Simulation summary

Q: What does HSE06+D3(BJ) give for CdHg3O4 (Pm, No. 6) (biaxially strained by -1% in the (010) plane) (remark: without LO-TO splitting)?
A: The highest phonon wavenumber at q = 0 (without LO–TO splitting) is 628 cm⁻¹.

Q: What does DFT-r2SCAN give for CsCu2Cl2I (P21/m, No. 11) (remark: without LO-TO splitting)?
A: The highest phonon wavenumber at q = 0 (without LO–TO splitting) is 234 cm⁻¹.

Q: What does DFT-PBEsol give for K5AuO2Te (P4/mmm, No. 123) (remark: without LO-TO splitting)?
A: The highest phonon wavenumber at q = 0 (without LO–TO splitting) is 595 cm⁻¹.

Task: estimate the MACE-MPA-0 (machine-learned potential) result for Zr3Ir2PdZnIn2 (Amm2, No. 38) (remark: without LO-TO splitting).
Answer: highest phonon wavenumber at q = 0 (without LO–TO splitting) 214 cm⁻¹

Q: What does DFT-r2SCAN give for phi-Mn3Al10 (remark: without LO-TO splitting)?
A: The highest phonon wavenumber at q = 0 (without LO–TO splitting) is 430 cm⁻¹.

Q: What does r2SCAN+rVV10 give for BaAgScTe3 (Cmcm, No. 63) (remark: without LO-TO splitting)?
A: The highest phonon wavenumber at q = 0 (without LO–TO splitting) is 205 cm⁻¹.

Q: What does DFT-PBEsol give for CdHg3ZnSe5 (Imm2, No. 44) (under an applied pressure of 2 GPa) (remark: without LO-TO splitting)?
A: The highest phonon wavenumber at q = 0 (without LO–TO splitting) is 212 cm⁻¹.

Task: estimate the DFT-PBEsol result for Ca4NPTe (Cmcm, No. 63) (constrained to the Ca4NAsTe lattice) (remark: without LO-TO splitting).
Answer: highest phonon wavenumber at q = 0 (without LO–TO splitting) 487 cm⁻¹

Q: What does DFT-PBEsol give for TlMgInI2Br4 (C2, No. 5) (constrained to the TlCdInI2Br4 lattice) (remark: without LO-TO splitting)?
A: The highest phonon wavenumber at q = 0 (without LO–TO splitting) is 226 cm⁻¹.

Task: estimate the DFT-r2SCAN result for Ca6MgCd3In2 (I4mm) (on the lattice of Ca6MgCd3Al2) (remark: without LO-TO splitting).
Answer: highest phonon wavenumber at q = 0 (without LO–TO splitting) 219 cm⁻¹

Q: What does DFT-PBEsol give for CaCdAsH (P63mc, No. 186) (+0.5% uniaxial strain parallel to [11-20]) (remark: without LO-TO splitting)?
A: The highest phonon wavenumber at q = 0 (without LO–TO splitting) is 1330 cm⁻¹.

Q: What does DFT-r2SCAN give for CaAg2GeS4 (I222) (remark: without LO-TO splitting)?
A: The highest phonon wavenumber at q = 0 (without LO–TO splitting) is 386 cm⁻¹.

Q: What does DFT-PBEsol give for Ru3PtGa4 (R-3m, No. 166) (remark: without LO-TO splitting)?
A: The highest phonon wavenumber at q = 0 (without LO–TO splitting) is 227 cm⁻¹.

Q: What does DFT-PBEsol give for Ag2PdSn (Amm2, No. 38) (remark: without LO-TO splitting)?
A: The highest phonon wavenumber at q = 0 (without LO–TO splitting) is 194 cm⁻¹.

Q: What does DFT-PBEsol give for Cd2ZnSb2 (P3m1) (remark: without LO-TO splitting)?
A: The highest phonon wavenumber at q = 0 (without LO–TO splitting) is 148 cm⁻¹.

Q: What does DFT-r2SCAN give for Na2LiAlH6 (Fm-3m) (remark: has imaginary modes; without LO-TO splitting)?
A: The highest phonon wavenumber at q = 0 (without LO–TO splitting) is 1702 cm⁻¹.